Within GGA-PBEsol, RbHgTlCl6 (P312) is found to have a shear modulus (Hill average) of 4.28 GPa, a Young's modulus (Hill average) of 11.70 GPa, an elastic constant C11 of 29.22 GPa, an elastic constant C12 of 18.83 GPa and an elastic constant C13 of 10.32 GPa.
The (010) surface of C13H13AgN4O3S (P-1) (ending in H over 2 H and C, from the bulk band edges) was studied in HSE, where its surface electron affinity equals 2.74 eV.
RhFeYGe2 (No. 119) was studied in r²SCAN, where its elastic constant (C11) equals 185 GPa, its elastic constant (C12) equals 93.5 GPa, its elastic constant (C13) equals 99.3 GPa, its elastic constant (C33) equals 189 GPa, its elastic constant (C44) equals 57.8 GPa and its elastic constant (C66) equals 40.6 GPa.
Within r2SCAN+rVV10, Y2LiKSe4 (No. 63) is found to have an electron mass (along a) of 0.28 m_e, an electron mass (along b) of 0.74 m_e and an electron mass (along c) of 2.1 m_e.
U2Tl3KTe6 (No. 12) was studied in r2SCAN+rVV10, where its energy above hull equals 39 meV/atom, its cohesive energy equals 3.71 eV/atom and its density equals 7.22 g/cm³.
BiCuO5As (No. 2) was studied in r2SCAN+U, where its nearest neighbours (As–O) equals 1.68 Å, its nearest neighbours (Cu–O) equals 1.95 Å and its nearest neighbours (Bi–O) equals 2.13 Å.
type-I clathrate Ba4Si23 was studied in r²SCAN, where its colour CIELAB (L*) equals 64, its colour CIELAB (a*) equals -1, its colour CIELAB (b*) equals -15 and its colour CIELAB (C*) equals 15.
Within r2SCAN+SOC, positive charge carriers (holes) in InZnPS (No. 160) is found to have a highest power factor over relaxation time (300 K) of 9.7 ×10¹⁰ W/(m K² s), a highest power factor over relaxation time (600 K) of 27 ×10¹⁰ W/(m K² s) and a highest power factor over relaxation time (900 K) of 44 ×10¹⁰ W/(m K² s).
Within r²SCAN, Cm3CoAl3Ge2 (No. 189) is found to have a sizes of spin moments (with spin-orbit coupling, Cm) of 6.57 μB, a sizes of spin moments (with spin-orbit coupling, Co) of 0.38 μB and a net spin moment (with spin-orbit coupling) of 21.33 μB per formula unit.
ZnNaP (No. 187) was studied in GGA-PBEsol, where its hole mass (harmonic mean over directions) equals 0.257 m_e, its shear modulus (Hill average) equals 22.67 GPa, its Young's modulus (Hill average) equals 58.40 GPa, its elastic constant C11 equals 150.8 GPa and its elastic constant C12 equals 54.05 GPa.
Within r2SCAN+rVV10, glassy 36.1Ta2O5-35.4ZrO2-21.8TiO2-6.8GeO2 (mol%) (remark: a learned potential made the glass) is found to have a density of 6.443 g/cm³, a Young's modulus of 97.424 GPa, a mean coordination of the cations of 5.747, a mean bond length of 1.997 Å and a formation energy of -3.156 eV/atom.
The (103) surface of MgMn2Se3 (Immm) (ending in MgMn2Se3 over MgMn2Se3) was studied in r²SCAN, where its surface energy equals 0.39 J/m².